* SrLa2Nb2O9 (space group I4/mmm): DFT (PBEsol) (remark: doubtful) hole mass (harmonic mean over directions) 2.365 m_e